First-principles data

Calculations on GdAs (Fm-3m) with r2SCAN+rVV10 yield a total magnetic moment per atom of 0.00 μ_B/atom.
Calculations on a neutral missing strontium atom (v_Sr) in Sr3In2P4 (Pnnm) (Sr-rich) with r2SCAN yield an E_form of 4.67 eV.
With r2SCAN, we obtain for SrLaAlO4 (I4mm) (remark: signs depend on the cell's orientation) an electro-optic tensor element r33 of -4.26 pm/V, an electro-optic tensor element r13 of 1.27 pm/V and an electro-optic tensor element r51 of 1.11 pm/V.
With r2SCAN, we obtain for Sr6Pt2In (Immm) a number of interstitial electrons per formula unit of 0.46.
With r2SCAN, we obtain for Ba2Ir4In13 (Cmc2_1) (remark: metallic, and in good metals electrons carry most of the heat) a bulk-to-shear modulus ratio of 2.00, a longitudinal wave speed cL of 3.73 km/s, a transverse sound velocity of 2.04 km/s, an average sound speed v_avg of 2.28 km/s, a θ_Debye of 235 K and a lower limit of lattice thermal conductivity of 0.52 W/(m K).
With r2SCAN, we obtain for Ti2MnPtSb2 (R3m) a principal EFG component Vzz at the Mn site of 0.02 ×10²¹ V/m².
Calculations on BaVNiP2 (I-4m2) (+1.6% biaxial strain in the (110) plane, other dimensions held) with PBEsol yield an average distance from each atom to its closest neighbor of 2.514 Å, a min. V–1NN distance of 2.305 Å and a longest V bond length in the first coordination shell of 2.305 Å.
Calculations on Na4PuO5 (I4/m) with r2SCAN yield an electron band mass of 14.00 m0.
With r2SCAN+U, we obtain for Li3MnCl6 (P2_1/c) a principal EFG component Vzz at the Mn site of -1.59 ×10²¹ V/m², an EFG asymmetry (Mn) of 0.05, a Mn quadrupolar coupling constant CQ (absolute value) of 12.7 MHz and a highest Mn NQR frequency of 3.81 MHz.
With r2SCAN, we obtain for SrSiF6 (Fm-3m) a mean atoms-in-molecules (AIM) charge on Sr of 1.78 e, a mean atoms-in-molecules (AIM) charge on Si of 3.43 e and a mean atoms-in-molecules (AIM) charge on F of -0.87 e.
With r2SCAN, we obtain for Y5Ag4Ga (P4/mmm) an electron occupation of the 4d subshell per yttrium atom of 2.1, an occupied Y 4d band center relative to the Fermi level of -1.97 eV, an electron occupation of the 4d subshell per silver atom of 9.7, an occupied Ag 4d band center relative to the Fermi level of -5.24 eV, an electron occupation of the 4s subshell per gallium atom of 1.2 and an occupied Ga 4s band center relative to the Fermi level of -6.42 eV.
Calculations on TiV2Cr (P4/mmm) with r2SCAN yield a nearest-neighbour V–Cr distance of 2.56 Å and a nearest-neighbour Ti–V distance of 2.73 Å.
Calculations on Au(001) bonded to O-terminated PdCoO2(0001) with r2SCAN+rVV10 yield an interfacial cleavage energy of 1.97 J m⁻², a work of adhesion (capped at twice the metal surface energy) of 1.97 J m⁻², a contact angle θ of 66 deg and an equilibrium interfacial distance d0 of 2.14 Å.
Calculations on CaCu4Ga8 (I4/mmm) with r2SCAN yield a density of states at the Fermi energy of 0.25 per eV per atom.
With r2SCAN+U, we obtain for KGe2V3O9 (P63/mmc) an average self-force constant of K of 33 N/m, an average self-force constant of Ge of 557 N/m, an average self-force constant of V of 319 N/m and an average self-force constant of O of 247 N/m.
Calculations on Ba2V2O7 (P-1) with r2SCAN yield a r.m.s. amplitude of vibration of barium parallel to the a axis at 298 K of 0.098 Å, an rms displacement of Ba along the b axis at 298 K of 0.116 Å, a u_rms of Ba along c at 298 K of 0.106 Å, a r.m.s. amplitude of vibration of vanadium parallel to the a axis at 298 K of 0.087 Å, an rms displacement of V along the b axis at 298 K of 0.091 Å and a u_rms of V along c at 298 K of 0.091 Å.